Calculated properties

Within r2SCAN+rVV10, orthorhombic Br6SiY4 (space group Pbam, #55) is found to have an energy above hull of 0.0 meV/atom, a cohesive energy of 4.64 eV/atom, a states at Fermi level of 0.31 per eV per atom, an unenhanced Sommerfeld coefficient of 8.0 mJ/(mol K²) and a density of 3.93 g/cm³.

Within PBEsol+DMFT, trigonal MoS6SnTa (space group P3m1, #156) (external pressure of 4.5 GPa) is found to have an electronic heat capacity coefficient γ of 7.245 mJ/(mol K²).

orthorhombic Ga4In3Sn4 (space group Amm2, #38) was studied in r2SCAN, where its energy above hull equals 144 meV/atom, its cohesive energy equals 2.73 eV/atom, its states at Fermi level equals 0.44 per eV per atom, its unenhanced Sommerfeld coefficient equals 11.3 mJ/(mol K²), its density equals 6.88 g/cm³ and its formation energy with spin-orbit coupling equals 0.146 eV/atom.

Within r2SCAN+rVV10, monoclinic InSe3Si2Y6 (space group C2/m, #12) is found to have an energy above hull of 100 meV/atom, a cohesive energy of 5.29 eV/atom, a states at Fermi level of 0.34 per eV per atom, an unenhanced Sommerfeld coefficient of 9.6 mJ/(mol K²) and a density of 5.18 g/cm³.